First-principles data

When NbMn2 (P63/mmc) is calculated with PBEsol (remark: other calculations of this phase find no net moment), the net moment per formula unit is 0.67 μB.
When famatinite-type Ga3InN4 is calculated with r²SCAN+rVV10, the net moment per formula unit is 0.00 μB.
When Y3Fe2S8 (R-3m) is calculated with r2SCAN (remark: the magnetic order is undecided), the net moment per formula unit is 9.00 μB.
When Ga3Pt5 (#65) is calculated with r2SCAN, the net moment per formula unit is 0.00 μB.
We ran HSE03 on VAsF (Cmmm) and found that its net moment per formula unit is 0.00 μB.
When PtCuPS2 (#36) is calculated with r²SCAN+rVV10, the net moment per formula unit is 0.00 μB.
When ErKTe2 (#166) is calculated with optB86b-vdW (remark: 4f moments left out), the net moment per formula unit is 0.00 μB.
When Ba3RhSe5 (P21/m) is calculated with r2SCAN, the net moment per formula unit is 0.00 μB.
We ran r²SCANh on ZnCN2 (I-42d) and found that its net moment per formula unit is 0.00 μB.
We ran r2SCAN on Al2ThSi (#164) and found that its net moment per formula unit is 0.00 μB.
When IrCo (#59) is calculated with r2SCAN, the net moment per formula unit is 2.25 μB.
When Bi2Ni2ZrTb (#115) is calculated with r2SCAN (remark: 4f moments left out), the net moment per formula unit is 0.00 μB.
When Ti6CoN3 (#11) is calculated with r2SCAN, the net moment per formula unit is 0.00 μB.
We ran r2SCAN on Cd3Lu2Gd (#63) and found that its net moment per formula unit is 8.38 μB.
We ran r2SCAN on MgPt5Be4 (P4/mmm) and found that its net moment per formula unit is 0.00 μB.
We ran r²SCANh on chalcopyrite-type CuPN2 and found that its net moment per formula unit is 0.00 μB.
When Cr3Th4N8 (I4/mmm) is calculated with PBEsol, the net moment per formula unit is 0.00 μB.
We ran r2SCAN on BaYScTe4 (Pnma) and found that its net moment per formula unit is 0.00 μB.
When PdFeCo2Se6 (#146) is calculated with r2SCAN, the net moment per formula unit is 3.26 μB.
We ran vdW-DF2 on MgTi4Ag2Zn (R-3m) (remark: another spin order may be lower) and found that its net moment per formula unit is 2.11 μB.
When Hf3B2C2 (#166) is calculated with r2SCAN, the net moment per formula unit is 0.00 μB.
We ran r²SCAN+rVV10 on HfFe3 (R-3m) and found that its net moment per formula unit is 6.32 μB.
When beta-Ti4Bi2O11 is calculated with r²SCANh, the net moment per formula unit is 0.00 μB.
We ran SCAN+rVV10 on wolframite WNiO4 (remark: not the ground state) and found that its net moment per formula unit is 2.00 μB.